- ScNiAs (space group No. 194): DFT (r2SCAN) unit cell volume (Z = 4) 189.8 Å³
- LaCeH6 (space group No. 166): PET-OMat-S (machine-learned potential) unit cell volume (hexagonal axes, 24 atoms) 252.0 Å³
- La2UTe4 (space group No. 122): r2SCAN+rVV10 unit cell volume (28 atoms) 881.4 Å³, volume per atom 31.48 Å³
- AlB3P2As2 (space group No. 35): PET-MAD-S 1.6 (machine-learned potential) unit cell volume 237.2 Å³, number of formula units Z 2
- Si (space group Pm-3n): DFT (PBEsol) unit cell volume (8 atoms) 115.5 Å³
- HfSiC2 (space group No. 156): DFT (PBEsol) unit cell volume (8 atoms) 104.4 Å³
- Na3AuC4N4 (space group No. 161): PET-OMat-S (machine-learned potential) unit cell volume (hexagonal axes) 1228 Å³, number of formula units Z 6, volume per atom 17.06 Å³
- BaCaTiNbO6 (space group No. 47): DFT (PBE) unit cell volume (Z = 1) 130.0 Å³, volume per atom 13.00 Å³
- Hf4S3Se3Te2 (space group No. 6): PBE+D3(BJ) unit cell volume 298.5 Å³, number of formula units Z 1
- BaGeAs2O8 (space group C2/m): vdW-DF2 unit cell volume (Z = 2) 363.7 Å³
- PrNi5 (space group No. 191): DFT (r2SCAN) unit cell volume 82.92 Å³, number of atoms in the cell 6
- CsCl-type PdAl: revPBE+D3 unit cell volume 27.46 Å³, number of formula units Z 1, volume per atom 13.73 Å³
- C18H16MnN5O4 (space group No. 2): r2SCAN+rVV10 unit cell volume 410.1 Å³, number of atoms in the cell 44, volume per atom 9.320 Å³
- ScFeCoB2 (space group No. 119): DFT (r2SCAN) unit cell volume 102.7 Å³, number of atoms in the cell 10
- Y2RhGa (space group No. 11): DFT (r2SCAN) unit cell volume (Z = 2) 180.1 Å³, volume per atom 22.51 Å³
- HfTi3O5 (space group No. 44): r2SCAN+U unit cell volume (Z = 4) 447.5 Å³, volume per atom 12.43 Å³